First-principles data

We ran r2SCAN shifted to the HSE06 gap on Sr<sub>2</sub>InO<sub>3</sub>F (#129) and found that its RI (long-wavelength limit) is 1.78, its high-frequency dielectric constant ε<sub>∞</sub> is 3.18, its index of refraction n for 589 nm light is 1.81, its static electronic birefringence is 0.001, its birefringence (λ = 589 nm) is 0.001 and its V<sub>d</sub> is 38.
We ran r2SCAN+rVV10 shifted to the HSE06 gap on C<sub>5</sub>H<sub>9</sub>FN<sub>2</sub>O<sub>3</sub> (#19) and found that its RI (long-wavelength limit) is 1.55, its high-frequency dielectric constant ε<sub>∞</sub> is 2.40, its index of refraction n for 589 nm light is 1.56, its static electronic birefringence is 0.100, its birefringence (λ = 589 nm) is 0.107 and its V<sub>d</sub> is 60.
When PbBi<sub>2</sub>Se<sub>2</sub>S<sub>2</sub> (#166) is calculated with r2SCAN+rVV10 shifted to the HSE06 gap, the RI (long-wavelength limit) is 3.79, the high-frequency dielectric constant ε<sub>∞</sub> is 14.4, the index of refraction n for 589 nm light is 4.85, the static electronic birefringence is 0.145, the birefringence (λ = 589 nm) is 0.807 and the direct absorption onset at α = 1 μm⁻¹ is 1.40 eV.
When Zn<sub>2</sub>V<sub>3</sub>O<sub>8</sub> (#166) is calculated with r2SCAN+U shifted to the HSE06 gap, the RI (long-wavelength limit) is 2.34, the high-frequency dielectric constant ε<sub>∞</sub> is 5.47, the index of refraction n for 589 nm light is 2.51, the static electronic birefringence is 0.349, the birefringence (λ = 589 nm) is 0.481 and the V<sub>d</sub> is 6.2.
We ran r2SCAN shifted to the HSE06 gap on Sr<sub>7</sub>TiN<sub>6</sub> (#60) and found that its RI (long-wavelength limit) is 2.38, its high-frequency dielectric constant ε<sub>∞</sub> is 5.69, its index of refraction n for 589 nm light is 2.58, its static electronic birefringence is 0.032, its birefringence (λ = 589 nm) is 0.068 and its direct absorption onset at α = 1 μm⁻¹ is 2.73 eV.
When CsNO<sub>2</sub> (#152) is calculated with r2SCAN shifted to the HSE06 gap, the RI (long-wavelength limit) is 1.60, the high-frequency dielectric constant ε<sub>∞</sub> is 2.55, the index of refraction n for 589 nm light is 1.62, the static electronic birefringence is 0.125, the birefringence (λ = 589 nm) is 0.136 and the V<sub>d</sub> is 43.